Computed values

Within r2SCAN+rVV10, tetragonal AlGaAs2(112) [zincblende (110)] covered by B3 BeTe(110), lattice match 4 is found to have a separation work of 0.54 J m-2, a shortest cross-interface distance d_min of 2.24 Å and a dipole-induced energy shift at the interface of -0.16 eV.
KP2TeO8 (space group P-3, No. 147) was studied in DFT-r2SCAN, where its m(Te) equals 0.14 Bohr magnetons.
Within r2SCAN+U+rVV10, silver nickel bromide (AgNiBr4) (space group P2/m, No. 10) is found to have a principal EFG component Vzz at the Ag site of -1.32 ×10²¹ V/m², an EFG asymmetry (Ag) of 0.50, a principal EFG component Vzz at the Ni site of -0.39 ×10²¹ V/m², an EFG asymmetry (Ni) of 0.99, a magnitude of CQ(Ni) of 1.54 MHz and a highest NQR transition frequency for Ni of 0.887 MHz.
Within DFT-r2SCAN, lanthanum rhodium tin boride (La2Rh5SnB2) (space group P4/mbm, No. 127) is found to have a 5d orbital population per La atom (occupied states) of 2.2, an occupied La 5d band center relative to the Fermi level of -3.49 eV, a 4f orbital population per La atom (occupied states) of 0.3, an occupied La 4f band center relative to the Fermi level of -2.53 eV, a 4d orbital population per Rh atom (occupied states) of 8.2 and an occupied Rh 4d band center relative to the Fermi level of -2.88 eV.
cesium chromium selenide (CsCr3Se3) (space group P63/m, No. 176) was studied in DFT-r2SCAN, where its maximum spin moment within an atomic sphere equals 3.25 Bohr magnetons.
V2CrMn3 intermetallic (space group R-3m, No. 166) was studied in DFT-r2SCAN, where its K0 equals 262 GPa.
LiLa2Rh4P3 (space group P-4m2) was studied in DFT-r2SCAN, where its La 5d partial density of states at the Fermi level per eV per La atom equals 0.33, its La 4f partial density of states at the Fermi level per eV per La atom equals 0.059, its Rh 4d partial density of states at the Fermi level per eV per Rh atom equals 0.42 and its P 3p partial density of states at the Fermi level per eV per P atom equals 0.22.
Ta3N5 (space group Cmcm) (+1% biaxial strain in the (100) plane) was studied in DFT-PBEsol, where its me* equals 0.39 m_e.
amorphous germanium-tellurium-selenium-sulfur (20 at.% Ge, 30 at.% Te, 25 at.% Se and 25 at.% S) was studied in r2SCAN+rVV10 (remark: a learned potential made the glass; this method failed its lab check; its conductivities tend to be low), where its Allen-Feldman thermal conductivity at 100 K equals 0.119 W/m-K, its Allen-Feldman thermal conductivity at 150 K equals 0.126 W/m-K, its Allen-Feldman thermal conductivity at 200 K equals 0.129 W/m-K, its Allen-Feldman thermal conductivity at 250 K equals 0.130 W/m-K, its Allen-Feldman thermal conductivity at 400 K equals 0.132 W/m-K and its Allen-Feldman thermal conductivity at 500 K equals 0.132 W/m-K.
Within DFT-r2SCAN, SnBi3O7 (space group C2221) is found to have a volume per atom of 14.7 A^3/atom.
Within DFT-HSE06, strontium magnesium nickel hydride (SrMgNiH4) (space group P213, No. 198) is found to have a theoretical bandgap energy of 2.80 eV.
cesium gallium antimonide (Cs2GaSb2) (space group Pnma, No. 62) was studied in r2SCAN+rVV10, where its root-mean-square displacement of Cs along one axis at 0 K equals 0.054 Å, its root-mean-square displacement of Ga along one axis at 0 K equals 0.049 Å and its root-mean-square displacement of Sb along one axis at 0 K equals 0.046 Å.
MgThUO6 (space group P-31c) was studied in DFT-r2SCAN, where its principal EFG component Vzz at the Mg site equals 0.32 ×10²¹ V/m², its EFG asymmetry (Mg) equals 0.00, its magnitude of CQ(Mg) equals 1.55 MHz, its highest NQR transition frequency for Mg equals 0.464 MHz, its principal EFG component Vzz at the Th site equals -9.72 ×10²¹ V/m² and its EFG asymmetry (Th) equals 0.00.
SnAsTe3 (space group P21/m) was studied in r2SCAN+rVV10, where its formation energy equals -0.09 eV/atom.
Within r2SCAN + SOC, copper scandium hafnium sulfide (CuScHfS4) (space group Imma, No. 74) (remark: The undoped crystal's own electrons and holes change the coefficient by 10 μV/K or more up to 10¹⁸ per cm³ at 300 K, up to 10¹⁹ at 600 K and up to 10²⁰ at 900 K, and the second set's often at heavier doping and lower temperature too. Those values, of which some even have their sign reversed, hang on the gap, and on giving electrons and holes the same relaxation time. r2SCAN usually makes a gap too narrow. HSE06 gives these bands a gap of 0.89 eV) is found to have a Sc (undoped, 300 K) of -143 uV/K, a Sc (undoped, 600 K) of -39 uV/K and a Sc (undoped, 900 K) of -6 uV/K.
Within r2SCAN+rVV10 with HSE06 band edges, Li_{Mg} in ordered Mg0.75Zn0.25Te (space group P-43m, No. 215) (remark: further charges may be stable) is found to have a (0/-1) level relative to the valence band maximum of 0.56 eV and a (0/-1) level's depth below the conduction band minimum of 2.26 eV.